DFT results

## BaInAs in Pnma
r2SCAN+rVV10 results
field gradient Vzz (Ba): 6.50 ×10²¹ V/m²
field gradient's asymmetry (Ba): 0.26
quadrupole coupling size (Ba): 37.1 MHz
highest NQR line (Ba): 18.7 MHz
field gradient Vzz (In): 11.2 ×10²¹ V/m²
field gradient's asymmetry (In): 0.30

## Rb2MgNp2Se6 in C2/m
r2SCAN+rVV10 results
field gradient Vzz (Rb): -4.95 ×10²¹ V/m²
field gradient's asymmetry (Rb): 0.03
quadrupole coupling size (Rb): 16.0 MHz
highest NQR line (Rb): 7.99 MHz
field gradient Vzz (Mg): -0.178 ×10²¹ V/m²
field gradient's asymmetry (Mg): 0.32